DFT results

[r2SCAN+rVV10] HfSe1.778S0.222 in #164, configurationally random alloy: formation energy = -1.57 eV/atom
[OFR2] B19 TiAu martensite, at p = 10 GPa: theoretical band gap = 0.00 eV
[r2SCAN] Ti4Co2Al5 in #10: mean Bader basin volume (Ti) = 11.0 Å³, mean Bader basin volume (Co) = 18.1 Å³, mean Bader basin volume (Al) = 17.6 Å³
[r2SCAN+rVV10] K2TlI3 in Immm: formation energy = -1.36 eV/atom
[r2SCAN] Mn(N2H4)(SO4) in #56: elastic constant (C44) = 22.4 GPa, elastic constant (C55) = 26.7 GPa, elastic constant (C66) = 28.9 GPa
[r2SCAN+rVV10] C48H20Cl4 in #2: energy above hull = 167 meV/atom, cohesive energy = 5.84 eV/atom, density = 1.66 g/cm³
[PBEsol] Y2Pt2Ni in #71 (remark: without LO-TO splitting): highest zone-center phonon = 238 cm-1
[r2SCAN+DMFT at 600 K] HfVO4 in #12: magnetic ions' share of the states at the poorer edge of the gap by DMFT, taken as 0 if there is no gap or a wide band sets it = 82 %
[r2SCAN+rVV10] Rb3BiS3 in P213: volume = 33.2 Å³/atom
[HSE06] ilmenite-type ZnTiO3 in R-3: theoretical least direct gap = 4.78 eV [experimental value: band gap = 3.1 eV]
[r2SCAN with HSE06's shift] amorphous Ge30Se40S30 (at.%) (remark: a learned potential made the glass): refractive index at 1550 nm = 2.212
[r2SCAN+D3(BJ)+SOC] YSAt in #11: hole mass (harmonic mean over directions) = 0.501 m_e
[r2SCAN] Sr3CuZn2 in #62: formation energy = -0.15 eV/atom
[r2SCAN] Sc3CoGa3 in #12: theoretical band gap = 0.00 eV
[SCAN+rVV10] ordered Ti5Ge1.5Si1.5 in #38, Sb-for-Si substitution (Sb_Si) (site 2 of 2), 1 out of 6 (remark: doubtful: it includes the strain energy of another functional's geometry): substitution energy = 0.78 eV
[r2SCAN+rVV10] Ba2Mg2P3 in #12, at 600 kelvin: lattice thermal conductivity within one 100 nm grain (a) = 1.0 W/(m K), lattice thermal conductivity within one 100 nm grain (b) = 1.6 W/(m K), lattice thermal conductivity within one 100 nm grain (c) = 0.97 W/(m K)
[r2SCAN] CoGaAl in #160: magnetic moment = 0.18 μB/atom
[r2SCAN] Sc3PS2 in #71: absorption of a small sphere in water (400 to 700 nm) = 18 μm²/μm³, absorption of a small sphere in water (700 to 1350 nm) = 23 μm²/μm³
[PET-OMat-S (machine-learned potential)] Cu2SiSeTe2 in #36: volume = 24.7 Å³/atom
[r2SCAN+rVV10 with HSE06 band edges] CaMg2Sb2(10-11)/TiO2(100) (P4_2/mnm) junction: valence offset (film less substrate) = 3.10 eV, conduction offset (film less substrate) = 0.902 eV
[HSE06] C13H15Cl2NO in P21: theoretical least direct gap = 5.28 eV, theoretical band gap with spin-orbit coupling = 5.15 eV
[r2SCAN+rVV10] C6ON4(212) surface in #14: surface energy = 0.17 J/m2
[r2SCAN+rVV10] Sr2BeO3 in C2/c: density = 4.43 g/cm³, energy above competing phases = 88 meV/atom, cohesive energy = 5.67 eV/atom
[HSE06] NaCoZnH6 in P312: theoretical band gap = 2.99 eV
[r2SCAN+rVV10] amorphous (ZnO)0.51(SnO2)0.49 (remark: a learned potential made the glass): Cahill-Pohl minimum thermal conductivity at 300 K = 0.99 W/(m K), Cahill-Pohl minimum thermal conductivity at high temperature = 1.1 W/(m K), longitudinal speed of sound = 5.40 km/s, transverse speed of sound = 2.74 km/s
[r2SCAN] 2H-YCuO2: electron Frohlich coupling = 1.73, electron polaron binding = 98 meV, electron polaron mass = 1.1 m_e, mean longitudinal polar phonon = 55 meV
[r2SCAN] GdScSi in #139: quadrupole coupling size (Sc) = 11.2 MHz, highest NQR line (Sc) = 2.19 MHz, field gradient Vzz (Si) = -0.37 ×10²¹ V/m², field gradient's asymmetry (Si) = 0.00
[r2SCAN] Ba3Sb2O8 in R-3m: bulk modulus = 73 GPa
[r2SCAN] Ca2IrZn6 in #164: quadrupole coupling size (Zn) = 15.2 MHz, highest NQR line (Zn) = 4.53 MHz
[r2SCAN] Sn2Ge2O7 in #2: electrons per atom (filled shells, Sn 5s) = 1.2, band centre from the valence band top (filled shells, Sn 5s) = -4.82 eV, electrons per atom (filled shells, Sn 5p) = 0.9, band centre from the valence band top (filled shells, Sn 5p) = -4.65 eV, electrons per atom (filled shells, Ge 4s) = 0.5, band centre from the valence band top (filled shells, Ge 4s) = -8.71 eV
[r2SCAN+rVV10] Fe(110)/La2O3(0001) interface (remark: this method failed a lab check: a work of adhesion's change between two substrates): work of separation = 1.37 J/m², work of adhesion (at most twice the metal's surface energy) = 1.37 J/m², contact angle = 121 degrees
[r2SCAN] titanium diphosphide in #129: plasma frequency = 3.64 eV, rms Fermi velocity = 4.13 ×10⁵ m/s, resistivity times mean free path = 17.5 ×10⁻¹⁶ Ω m², lowest plasma frequency = 1.82 eV, highest plasma frequency = 4.26 eV, resistivity times mean free path along best axis = 13.1 ×10⁻¹⁶ Ω m²